Crystal, Symmetry, Case, Functional, Remark, Result
"Si–O–B–Na–Ca–Mg glass (21.8 at.% Si, 58.8 at.% O, 3.4 at.% B, 11.8 at.% Na, 2.5 at.% Ca and 1.6 at.% Mg)", -, -, r²SCAN+rVV10, a learned potential made the glass, longitudinal speed of sound 5.33 km/s; transverse speed of sound 3.03 km/s
tetragonal B2Fe2Lu, I4/mmm, -, DFT (r2SCAN), -, formation energy -0.42 eV/atom
lithiowodginite (LiO8Ta3), -, "nitrogen-for-oxygen substitution (N_{O}), site 8f at 0.12 0.32 0.08", r²SCAN with HSE06 band edges, -, zero phonon line (electron capture at charge 0) 2.87 eV; relaxation energy (electron capture at charge 0) 1.33 eV; mean phonon energy (electron capture at charge 0) 58 meV; lower bound on the Huang Rhys factor (electron capture at charge 0) 23.0; classical barrier to nonradiative capture (electron capture at charge 0) 0.44 eV; emission peak if radiative (electron capture at charge 0) 1.54 eV
LaRh4Sn, F-43m, -, DFT (r2SCAN), -, formation energy -0.43 eV/atom